DFT results

Compound, Symmetry, Functional, Remark, Net magnetic moment [μB per formula unit]
GaCrO3, R-3, HSEsol, -, 0.00
Cr3Si, No. 225, PBEsol+SOC, doubtful; another spin order may be lower, 1.85
VFe2, No. 164, GGA-PBEsol, another spin order may be lower, 1.74
SiC2F5, P1, r²SCAN+rVV10, -, 0.00
olivine Mn2GeS4, -, r²SCAN+rVV10, -, 0.00
VHfS4, No. 10, DFT-LDA, -, 0.84
BaHfF6, No. 67, GGA-PBE, -, 0.00
KEuPd5Cu5, No. 35, GGA-PBEsol, another spin order may be lower, 6.63
K3CeU2S6, No. 12, r²SCAN+rVV10, -, 7.00
SbAs, No. 62, r²SCAN, -, 0.00
SrGaSiH, No. 156, HSE, -, 0.00
Ba5V5O14, No. 164, SCAN+rVV10, -, 7.00
P4S10, P-1, r²SCAN+D4, -, 0.00
Sr3As4, No. 43, r²SCAN, -, 0.00
alpha-K3NiO2, -, r²SCAN, the magnetic order is undecided, 1.00
Zn16Ga8AsO16N7, No. 6, B3LYP, -, 0.00
Pb3ZrTi2O9, No. 25, r²SCAN, -, 0.00
Li3UN3, No. 162, HSE, -, 0.00
CuInBr4, No. 156, DFT-LDA, -, 0.14
Ag2CoAl3, No. 123, HSE, another spin order may be lower, 1.02
TaNb3S6, No. 182, r²SCAN, -, 0.00
Ca2CuCoN2, Pmmm, r²SCAN, -, 0.00
BaTiMnBi2O, No. 47, BEEF-vdW, doubtful; another spin order may be lower, 3.13
TlRuO4, No. 74, r²SCAN, -, 0.00